Formula	Space group	System	Theory	Remark	Result
MgTi3Fe4	R-3m	-	r2SCAN	doubtful	average DOS within approximately ±0.2 eV of the Fermi level 0.653 states/eV per atom; degree of spin polarisation around EF -13.66 %; largest atomic spin magnetic moment 2.416 Bohr magnetons
Hf2Zr3Sb3	P63/mcm	-	r2SCAN	-	V/N 22 Å3/atom
Ba3Si2As4	C2/c	-	r2SCAN+rVV10 and r2SCAN	-	αe 1.24; binding energy of the electron polaron 22 meV; electron polaron mass 0.53 m₀; dimensionless Fröhlich hole–phonon coupling constant 2.25; polaron binding energy Ep (holes) 40 meV; m_pol (holes) 2.4 m₀
Nb3BeC	Cmcm	(011)-oriented surface	r2SCAN	-	γ_surf 2.7 J m-2
SrPtGa	P63/mmc	-	r2SCAN	-	DOS(EF) (with SOC) 0.59 per eV per atom
YGe3N3	P-31m	-	r2SCAN	-	V/N 16 Å3/atom
Ti3TaC4	Pm-3m	-	r2SCAN	-	transport spin polarisation Pt (negative for minority spin) 0.00 %; minimum directional plasma frequency 5.22 eV; largest principal plasma frequency 5.22 eV; ρλ figure of merit 13.1 10⁻¹⁶ Ω m²; resistivity × electron MFP, best axis 13.1 10⁻¹⁶ Ω m²; resistivity times electron mean free path along the axis where the product is largest 13.1 10⁻¹⁶ Ω m²
Sc3Pd4Zn	R-3m	-	r2SCAN	-	ρ × λ (worst axis) 10.4 ×10⁻¹⁶ Ω m²
LiCl(100)/CuGaS2(101) interface, fit 2	-	-	r2SCAN+rVV10	-	W_sep 0.206 J m-2; shortest interatomic distance across the interface 2.44 angstrom; potential step due to the interface dipole -0.847 eV
GdDyCu2O2S2	P4mm	-	r2SCAN	-	Dy–O nearest-neighbor distance 2.22 angstrom; Gd–O nearest-neighbor distance 2.25 angstrom; Cu–S nearest-neighbor distance 2.39 angstrom
Sr3Ga3Ge2TaO14	P321	-	r2SCAN	-	E_above_hull 0.0 meV per atom; cohesive energy (E_coh) 5.62 eV per atom; crystallographic density Dx 5.43 g/cc; formation energy per atom including spin-orbit coupling -2.599 eV per atom
Ba3Bi2WO9	P-3c1	-	r2SCAN	-	energy separation between the two highest valence bands 0.08 eV
M'-YTaO4	-	copper-on-yttrium substitution (CuY)	r2SCAN, against HSE06's band edges	-	donor energy level below the bottom of the conduction band 4.94 eV; acceptor energy level EA measured from the top of the valence band 1.49 eV; deepest defect level measured from the nearest band edge 2.01 eV; defect emission peak energy 2.93 eV; classical energy barrier to non-radiative capture at the defect 2.91 eV
SrLaNiRuO6	Pc	-	r2SCAN	-	V/N 12 Å3/atom
orthorhombic LiInS2	-	temp. 300 K	r2SCAN	-	cubic-to-harmonic force ratio in percent at classical thermal displacements 22; percentage of the inverse lifetime of heat-carrying phonons due to four-phonon collisions 11; Wigner coherence term as a percentage of total κL 2
HfB12(100)/Ba2OTe(001) interface	-	-	r2SCAN+rVV10	-	shortest interatomic distance across the interface 2.33 angstrom; potential step due to the interface dipole 1.91 eV